DFT results

BAsO3 (space group P21/c) by r2SCAN+rVV10 and r2SCAN => strongest infrared line 1231 cm-1, strongest infrared line's intensity 1313 km/mol, total infrared intensity 4626 km/mol, highest polar longitudinal frequency 1414 cm-1